Simulation summary

Task: estimate the r2SCAN+rVV10 result for YRbTe2 (space group P63/mmc).
Answer: bulk over shear modulus 1.67, longitudinal sound speed 3.42 km/s, transverse sound speed 1.97 km/s, mean sound speed 2.19 km/s, Debye temperature 196 K and minimum lattice thermal conductivity 0.37 W/(m K)

Q: What does r2SCAN give for Ag8Sb5As3S16 (space group P1)?
A: The bulk over shear modulus is 2.18, the longitudinal sound speed is 3.58 km/s, the transverse sound speed is 1.91 km/s, the mean sound speed is 2.13 km/s, the Debye temperature is 227 K and the minimum lattice thermal conductivity is 0.52 W/(m K).

Q: What does r2SCAN give for ScAgSi2O6 (space group C2/c)?
A: The bulk over shear modulus is 2.17, the longitudinal sound speed is 6.79 km/s, the transverse sound speed is 3.63 km/s, the mean sound speed is 4.05 km/s, the Debye temperature is 532 K and the minimum lattice thermal conductivity is 1.5 W/(m K).

Task: estimate the r2SCAN result for PbInRh3S2 (space group R-3m) (remark: metallic, and in good metals electrons carry most of the heat).
Answer: bulk over shear modulus 1.96, longitudinal sound speed 4.43 km/s, transverse sound speed 2.44 km/s, mean sound speed 2.72 km/s, Debye temperature 307 K and minimum lattice thermal conductivity 0.74 W/(m K)

Q: What does r2SCAN give for Pt4IrRh5 (space group P4/mmm) (remark: metallic, and in good metals electrons carry most of the heat)?
A: The bulk over shear modulus is 2.13, the longitudinal sound speed is 5.10 km/s, the transverse sound speed is 2.74 km/s, the mean sound speed is 3.06 km/s, the Debye temperature is 374 K and the minimum lattice thermal conductivity is 0.99 W/(m K).

Q: What does r2SCAN give for In12AgCa3 (space group P4/mmm) (remark: metallic, and in good metals electrons carry most of the heat)?
A: The bulk over shear modulus is 2.39, the longitudinal sound speed is 3.19 km/s, the transverse sound speed is 1.65 km/s, the mean sound speed is 1.85 km/s, the Debye temperature is 188 K and the minimum lattice thermal conductivity is 0.42 W/(m K).

Q: What does r2SCAN give for Ga12FeTb4 (space group Im-3m) (remark: metallic, and in good metals electrons carry most of the heat)?
A: The bulk over shear modulus is 1.50, the longitudinal sound speed is 4.41 km/s, the transverse sound speed is 2.62 km/s, the mean sound speed is 2.90 km/s, the Debye temperature is 327 K and the minimum lattice thermal conductivity is 0.77 W/(m K).

Q: What does r2SCAN give for Y4CPS2 (space group P2/m) (remark: metallic, and in good metals electrons carry most of the heat)?
A: The bulk over shear modulus is 1.41, the longitudinal sound speed is 6.47 km/s, the transverse sound speed is 3.91 km/s, the mean sound speed is 4.32 km/s, the Debye temperature is 469 K and the minimum lattice thermal conductivity is 1.1 W/(m K).

Task: estimate the r2SCAN+U result for Ca2Fe2O5 (space group Pbam).
Answer: bulk over shear modulus 2.65, longitudinal sound speed 6.78 km/s, transverse sound speed 3.40 km/s, mean sound speed 3.81 km/s, Debye temperature 497 K and minimum lattice thermal conductivity 1.4 W/(m K)

Q: What does r2SCAN give for Co7Sc3B2 (space group R-3m) (remark: metallic, and in good metals electrons carry most of the heat)?
A: The bulk over shear modulus is 2.36, the longitudinal sound speed is 6.23 km/s, the transverse sound speed is 3.25 km/s, the mean sound speed is 3.63 km/s, the Debye temperature is 473 K and the minimum lattice thermal conductivity is 1.4 W/(m K).

Q: What does r2SCAN give for stannite copper zinc silicon selenide?
A: The bulk over shear modulus is 2.29, the longitudinal sound speed is 4.65 km/s, the transverse sound speed is 2.44 km/s, the mean sound speed is 2.73 km/s, the Debye temperature is 294 K and the minimum lattice thermal conductivity is 0.69 W/(m K).

Task: estimate the r2SCAN result for ordered Hf0.25Zr0.75P (space group P3m1) (remark: metallic, and in good metals electrons carry most of the heat).
Answer: bulk over shear modulus 1.67, longitudinal sound speed 6.34 km/s, transverse sound speed 3.66 km/s, mean sound speed 4.07 km/s, Debye temperature 457 K and minimum lattice thermal conductivity 1.1 W/(m K)

Task: estimate the r2SCAN result for ScCu5Al2 (space group P4/mmm) (remark: metallic, and in good metals electrons carry most of the heat).
Answer: bulk over shear modulus 2.23, longitudinal sound speed 5.63 km/s, transverse sound speed 2.98 km/s, mean sound speed 3.33 km/s, Debye temperature 417 K and minimum lattice thermal conductivity 1.1 W/(m K)

Q: What does r2SCAN give for MoGe2 (space group P6222)?
A: The bulk over shear modulus is 1.51, the longitudinal sound speed is 6.13 km/s, the transverse sound speed is 3.63 km/s, the mean sound speed is 4.02 km/s, the Debye temperature is 485 K and the minimum lattice thermal conductivity is 1.2 W/(m K).

Q: What does r2SCAN give for InY3S6 (space group Pnnm)?
A: The bulk over shear modulus is 2.08, the longitudinal sound speed is 5.60 km/s, the transverse sound speed is 3.03 km/s, the mean sound speed is 3.39 km/s, the Debye temperature is 363 K and the minimum lattice thermal conductivity is 0.84 W/(m K).

Q: What does r2SCAN give for IrMn3 (space group P63/mmc) (remark: metallic, and in good metals electrons carry most of the heat)?
A: The bulk over shear modulus is 2.45, the longitudinal sound speed is 4.47 km/s, the transverse sound speed is 2.30 km/s, the mean sound speed is 2.58 km/s, the Debye temperature is 317 K and the minimum lattice thermal conductivity is 0.86 W/(m K).

Task: estimate the r2SCAN+U result for Ti13Ba2O22 (space group P21).
Answer: bulk over shear modulus 1.90, longitudinal sound speed 7.37 km/s, transverse sound speed 4.10 km/s, mean sound speed 4.57 km/s, Debye temperature 601 K and minimum lattice thermal conductivity 1.7 W/(m K)

Q: What does r2SCAN+rVV10 give for cubic vacancy-ordered double perovskite rubidium hexaiodotellurate?
A: The bulk over shear modulus is 2.09, the longitudinal sound speed is 2.30 km/s, the transverse sound speed is 1.25 km/s, the mean sound speed is 1.39 km/s, the Debye temperature is 118 K and the minimum lattice thermal conductivity is 0.22 W/(m K).

Task: estimate the r2SCAN result for Ni2Y7S2 (space group Imm2) (remark: metallic, and in good metals electrons carry most of the heat).
Answer: bulk over shear modulus 1.82, longitudinal sound speed 4.57 km/s, transverse sound speed 2.57 km/s, mean sound speed 2.86 km/s, Debye temperature 296 K and minimum lattice thermal conductivity 0.65 W/(m K)

Task: estimate the r2SCAN result for Y5AsSe4 (space group Immm) (remark: metallic, and in good metals electrons carry most of the heat).
Answer: bulk over shear modulus 1.99, longitudinal sound speed 4.92 km/s, transverse sound speed 2.70 km/s, mean sound speed 3.01 km/s, Debye temperature 311 K and minimum lattice thermal conductivity 0.69 W/(m K)

Task: estimate the r2SCAN result for InZr2Sc (space group I4/mmm) (remark: metallic, and in good metals electrons carry most of the heat).
Answer: bulk over shear modulus 1.91, longitudinal sound speed 4.85 km/s, transverse sound speed 2.69 km/s, mean sound speed 3.00 km/s, Debye temperature 316 K and minimum lattice thermal conductivity 0.71 W/(m K)

Q: What does r2SCAN give for RhAg2F8 (space group C2/m)?
A: The bulk over shear modulus is 3.05, the longitudinal sound speed is 3.26 km/s, the transverse sound speed is 1.56 km/s, the mean sound speed is 1.75 km/s, the Debye temperature is 218 K and the minimum lattice thermal conductivity is 0.62 W/(m K).

Task: estimate the r2SCAN+rVV10 result for Ba2SnTe2Se2 (space group P21/m).
Answer: bulk over shear modulus 1.98, longitudinal sound speed 2.98 km/s, transverse sound speed 1.64 km/s, mean sound speed 1.82 km/s, Debye temperature 166 K and minimum lattice thermal conductivity 0.32 W/(m K)

Q: What does r2SCAN give for Zr2BaO5 (space group C2/m)?
A: The bulk over shear modulus is 2.33, the longitudinal sound speed is 6.03 km/s, the transverse sound speed is 3.15 km/s, the mean sound speed is 3.52 km/s, the Debye temperature is 423 K and the minimum lattice thermal conductivity is 1.1 W/(m K).